Simulation summary

K3Ag2AuAs2 (No. 13) by PET-OMat-S (machine-learned potential) → B0 22 GPa